Calculated properties

Compound & Symmetry & Case & Method & Remark & Result \\
\hline
CuAlSn & F$\bar{4}$3m & - & DFT-HSE06 & - & bulk modulus B 80 GPa \\
La12Ni6Pb & Im-3 & (110) surface, no spin & DFT-r2SCAN & perhaps lowered by a distortion & E$_{surf}$ 0.8 J m⁻² \\
CaYNi & Cmcm & - & DFT-r2SCAN & - & Im ε$_{inter}$ at ħω = 0.5 eV 74; Im ε$_{inter}$ at ħω = 0.75 eV 44; Im ε$_{inter}$ at ħω = 1 eV 26; Im ε$_{inter}$ at ħω = 1.25 eV 25; Im ε$_{inter}$ at ħω = 1.5 eV 17; Im ε$_{inter}$ at ħω = 2 eV 14 \\
MnRuPt$_6$ & C2/m & - & DFT-r2SCAN & - & formation energy -0.2 eV per atom \\